First-principles data

Formula	Space group	System	Functional	Result
Bi2NiGaO6	R3	(0001) surface, ending in Bi over 3 O, from the bulk band edges	hybrid DFT (HSE06)	surface ionization potential 4.21 eV
AsB6P2Sb3	P3m1	-	PET-OMat-S (machine-learned potential)	wavenumber of the lowest-lying optical phonon at the Brillouin zone centre (negative if imaginary) 62.58 cm⁻¹